orthorhombic LaP$_5$O$_{14}$ was studied in r2SCAN shifted to the HSE06 gap, where its photon energy hν at the 1 per micron onset of direct absorption equals 7.58 eV, its computed energy difference ΔE (absorption onset minus band gap) equals 0.04 eV, its photon energy hν at the 10 per micron onset of direct absorption equals 7.89 eV, its direct optical absorption coefficient α at λ = 589 nm equals 0.00 per μm and its limiting efficiency of a 0.5-micrometre-thick solar cell based on the direct absorption spectrum equals 0.0 %.
C$_{15}$H$_{11}$F$_2$NO (P$\bar{1}$, triclinic) was studied in r2SCAN+rVV10 shifted to the HSE06 gap, where its photon energy hν at the 1 per micron onset of direct absorption equals 3.32 eV, its computed energy difference ΔE (absorption onset minus band gap) equals 0.05 eV, its photon energy hν at the 10 per micron onset of direct absorption equals 3.48 eV, its direct optical absorption coefficient α at λ = 589 nm equals 0.00 per μm and its limiting efficiency of a 0.5-micrometre-thick solar cell based on the direct absorption spectrum equals 1.9 %.
Ba3Sc2MoO9 (P-3m1) was studied in r2SCAN shifted to the HSE06 gap, where its photon energy hν at the 1 per micron onset of direct absorption equals 3.39 eV, its computed energy difference ΔE (absorption onset minus band gap) equals 0.24 eV, its photon energy hν at the 10 per micron onset of direct absorption equals 3.91 eV, its direct optical absorption coefficient α at λ = 589 nm equals 0.00 per μm and its limiting efficiency of a 0.5-micrometre-thick solar cell based on the direct absorption spectrum equals 1.5 %.
Within r2SCAN shifted to the HSE06 gap + spin-orbit coupling, SrPbSiO$_4$ (P2$_1$2$_1$2$_1$, orthorhombic) is found to have a photon energy hν at the 1 per micron onset of direct absorption of 4.58 eV, a computed energy difference ΔE (absorption onset minus band gap) of 0.02 eV, a photon energy hν at the 10 per micron onset of direct absorption of 4.68 eV, a direct optical absorption coefficient α at λ = 589 nm of 0.00 per μm and a limiting efficiency of a 0.5-micrometre-thick solar cell based on the direct absorption spectrum of 0.0 %.
PrNdO$_2$S (P3m1, trigonal) was studied in r2SCAN shifted to the HSE06 gap (remark: 4f levels left out), where its photon energy hν at the 1 per micron onset of direct absorption equals 4.75 eV, its computed energy difference ΔE (absorption onset minus band gap) equals 0.82 eV, its photon energy hν at the 10 per micron onset of direct absorption equals 5.07 eV, its direct optical absorption coefficient α at λ = 589 nm equals 0.00 per μm and its limiting efficiency of a 0.5-micrometre-thick solar cell based on the direct absorption spectrum equals 0.0 %.
Within r2SCAN+rVV10 shifted to the HSE06 gap, C$_{10}$H$_{17}$NO$_5$S (C2, monoclinic) is found to have a photon energy hν at the 1 per micron onset of direct absorption of 5.21 eV, a computed energy difference ΔE (absorption onset minus band gap) of 0.00 eV, a photon energy hν at the 10 per micron onset of direct absorption of 5.37 eV, a direct optical absorption coefficient α at λ = 589 nm of 0.00 per μm and a limiting efficiency of a 0.5-micrometre-thick solar cell based on the direct absorption spectrum of 0.0 %.
Sr$_4$(BO$_3$)$_2$(O$_2$) (P$\bar{1}$, triclinic) was studied in r2SCAN shifted to the HSE06 gap, where its photon energy hν at the 1 per micron onset of direct absorption equals 5.57 eV, its computed energy difference ΔE (absorption onset minus band gap) equals 0.69 eV, its photon energy hν at the 10 per micron onset of direct absorption equals 6.92 eV, its direct optical absorption coefficient α at λ = 589 nm equals 0.00 per μm and its limiting efficiency of a 0.5-micrometre-thick solar cell based on the direct absorption spectrum equals 0.0 %.
Li$_2$CrF$_6$ (P2$_1$/c, monoclinic) was studied in r2SCAN+U shifted to the HSE06 gap, where its photon energy hν at the 1 per micron onset of direct absorption equals 3.19 eV, its computed energy difference ΔE (absorption onset minus band gap) equals 0.04 eV, its photon energy hν at the 10 per micron onset of direct absorption equals 3.49 eV, its direct optical absorption coefficient α at λ = 589 nm equals 0.00 per μm and its limiting efficiency of a 0.5-micrometre-thick solar cell based on the direct absorption spectrum equals 2.0 %.
C16H30Cl4N4O2U (P-1) was studied in r2SCAN+rVV10 shifted to the HSE06 gap, where its photon energy hν at the 1 per micron onset of direct absorption equals 4.16 eV, its computed energy difference ΔE (absorption onset minus band gap) equals 0.22 eV, its photon energy hν at the 10 per micron onset of direct absorption equals 4.57 eV, its direct optical absorption coefficient α at λ = 589 nm equals 0.00 per μm and its limiting efficiency of a 0.5-micrometre-thick solar cell based on the direct absorption spectrum equals 0.0 %.
Within r2SCAN+U shifted to the HSE06 gap, Na$_3$ScCr$_2$O$_6$ (C2/m, monoclinic) is found to have a photon energy hν at the 1 per micron onset of direct absorption of 5.25 eV, a computed energy difference ΔE (absorption onset minus band gap) of 0.12 eV, a photon energy hν at the 10 per micron onset of direct absorption of 5.35 eV, a direct optical absorption coefficient α at λ = 589 nm of 0.00 per μm and a limiting efficiency of a 0.5-micrometre-thick solar cell based on the direct absorption spectrum of 0.0 %.
Within r2SCAN shifted to the HSE06 gap, K$_2$PmTbO$_4$ (P2/m, monoclinic) (remark: 4f levels left out) is found to have a photon energy hν at the 1 per micron onset of direct absorption of 5.41 eV, a computed energy difference ΔE (absorption onset minus band gap) of 0.13 eV, a photon energy hν at the 10 per micron onset of direct absorption of 5.64 eV, a direct optical absorption coefficient α at λ = 589 nm of 0.00 per μm and a limiting efficiency of a 0.5-micrometre-thick solar cell based on the direct absorption spectrum of 0.0 %.
Within r2SCAN shifted to the HSE06 gap, GaV$_3$O$_9$ (C2/c, monoclinic) is found to have a photon energy hν at the 1 per micron onset of direct absorption of 4.07 eV, a computed energy difference ΔE (absorption onset minus band gap) of 0.11 eV, a photon energy hν at the 10 per micron onset of direct absorption of 4.29 eV, a direct optical absorption coefficient α at λ = 589 nm of 0.00 per μm and a limiting efficiency of a 0.5-micrometre-thick solar cell based on the direct absorption spectrum of 0.0 %.
Au(NO2)(NO3)4 (P21/c) was studied in r2SCAN+rVV10 shifted to the HSE06 gap, where its photon energy hν at the 1 per micron onset of direct absorption equals 3.79 eV, its computed energy difference ΔE (absorption onset minus band gap) equals 0.02 eV, its photon energy hν at the 10 per micron onset of direct absorption equals 3.83 eV, its direct optical absorption coefficient α at λ = 589 nm equals 0.00 per μm and its limiting efficiency of a 0.5-micrometre-thick solar cell based on the direct absorption spectrum equals 0.3 %.
Within r2SCAN shifted to the HSE06 gap + spin-orbit coupling, NaBaIrF6 (P312) is found to have a photon energy hν at the 1 per micron onset of direct absorption of 5.20 eV, a computed energy difference ΔE (absorption onset minus band gap) of 0.83 eV, a photon energy hν at the 10 per micron onset of direct absorption of 8.93 eV, a direct optical absorption coefficient α at λ = 589 nm of 0.00 per μm and a limiting efficiency of a 0.5-micrometre-thick solar cell based on the direct absorption spectrum of 0.0 %.
FrVCl$_3$ (P6$_3$/mmc, hexagonal) was studied in r2SCAN+U+rVV10 shifted to the HSE06 gap, where its photon energy hν at the 1 per micron onset of direct absorption equals 4.57 eV, its computed energy difference ΔE (absorption onset minus band gap) equals 0.20 eV, its photon energy hν at the 10 per micron onset of direct absorption equals 5.31 eV, its direct optical absorption coefficient α at λ = 589 nm equals 0.00 per μm and its limiting efficiency of a 0.5-micrometre-thick solar cell based on the direct absorption spectrum equals 0.0 %.
Within r2SCAN+rVV10 shifted to the HSE06 gap, C14H22Cl4N4 (P-1) is found to have a photon energy hν at the 1 per micron onset of direct absorption of 4.15 eV, a computed energy difference ΔE (absorption onset minus band gap) of 0.13 eV, a photon energy hν at the 10 per micron onset of direct absorption of 4.46 eV, a direct optical absorption coefficient α at λ = 589 nm of 0.00 per μm and a limiting efficiency of a 0.5-micrometre-thick solar cell based on the direct absorption spectrum of 0.0 %.
Within r2SCAN+rVV10 shifted to the HSE06 gap, Hg$_2$BrF$_2$ (P$\bar{1}$, triclinic) is found to have a photon energy hν at the 1 per micron onset of direct absorption of 3.22 eV, a computed energy difference ΔE (absorption onset minus band gap) of 0.41 eV, a photon energy hν at the 10 per micron onset of direct absorption of 3.53 eV, a direct optical absorption coefficient α at λ = 589 nm of 0.00 per μm and a limiting efficiency of a 0.5-micrometre-thick solar cell based on the direct absorption spectrum of 2.8 %.
Cs$_2$Ac$_2$Ti$_3$O$_{10}$ (I4/mmm, tetragonal) was studied in r2SCAN shifted to the HSE06 gap, where its photon energy hν at the 1 per micron onset of direct absorption equals 4.12 eV, its computed energy difference ΔE (absorption onset minus band gap) equals 0.70 eV, its photon energy hν at the 10 per micron onset of direct absorption equals 4.65 eV, its direct optical absorption coefficient α at λ = 589 nm equals 0.00 per μm and its limiting efficiency of a 0.5-micrometre-thick solar cell based on the direct absorption spectrum equals 0.2 %.
LiPrW$_2$O$_8$ (P$\bar{1}$, triclinic) was studied in r2SCAN shifted to the HSE06 gap (remark: 4f levels left out), where its photon energy hν at the 1 per micron onset of direct absorption equals 5.16 eV, its computed energy difference ΔE (absorption onset minus band gap) equals 0.14 eV, its photon energy hν at the 10 per micron onset of direct absorption equals 5.49 eV, its direct optical absorption coefficient α at λ = 589 nm equals 0.00 per μm and its limiting efficiency of a 0.5-micrometre-thick solar cell based on the direct absorption spectrum equals 0.0 %.
KAgSn$_2$Br$_6$ (P1, triclinic) was studied in r2SCAN+rVV10 shifted to the HSE06 gap, where its photon energy hν at the 1 per micron onset of direct absorption equals 3.18 eV, its computed energy difference ΔE (absorption onset minus band gap) equals 0.00 eV, its photon energy hν at the 10 per micron onset of direct absorption equals 3.54 eV, its direct optical absorption coefficient α at λ = 589 nm equals 0.00 per μm and its limiting efficiency of a 0.5-micrometre-thick solar cell based on the direct absorption spectrum equals 2.9 %.
YScS$_3$ (Pnma, orthorhombic) was studied in r2SCAN shifted to the HSE06 gap, where its photon energy hν at the 1 per micron onset of direct absorption equals 3.08 eV, its computed energy difference ΔE (absorption onset minus band gap) equals 0.32 eV, its photon energy hν at the 10 per micron onset of direct absorption equals 3.34 eV, its direct optical absorption coefficient α at λ = 589 nm equals 0.00 per μm and its limiting efficiency of a 0.5-micrometre-thick solar cell based on the direct absorption spectrum equals 3.6 %.
K3Sr2PaS6 (C2/m) was studied in r2SCAN+rVV10 shifted to the HSE06 gap, where its photon energy hν at the 1 per micron onset of direct absorption equals 3.74 eV, its computed energy difference ΔE (absorption onset minus band gap) equals 0.29 eV, its photon energy hν at the 10 per micron onset of direct absorption equals 3.80 eV, its direct optical absorption coefficient α at λ = 589 nm equals 0.00 per μm and its limiting efficiency of a 0.5-micrometre-thick solar cell based on the direct absorption spectrum equals 0.8 %.
Ca4Al6WO16 (I-4) was studied in r2SCAN shifted to the HSE06 gap, where its photon energy hν at the 1 per micron onset of direct absorption equals 6.24 eV, its computed energy difference ΔE (absorption onset minus band gap) equals 0.54 eV, its photon energy hν at the 10 per micron onset of direct absorption equals 6.84 eV, its direct optical absorption coefficient α at λ = 589 nm equals 0.00 per μm and its limiting efficiency of a 0.5-micrometre-thick solar cell based on the direct absorption spectrum equals 0.0 %.
NaAc$_2$TaO$_6$ (P2$_1$/c, monoclinic) was studied in r2SCAN shifted to the HSE06 gap, where its photon energy hν at the 1 per micron onset of direct absorption equals 5.98 eV, its computed energy difference ΔE (absorption onset minus band gap) equals 0.18 eV, its photon energy hν at the 10 per micron onset of direct absorption equals 6.14 eV, its direct optical absorption coefficient α at λ = 589 nm equals 0.00 per μm and its limiting efficiency of a 0.5-micrometre-thick solar cell based on the direct absorption spectrum equals 0.0 %.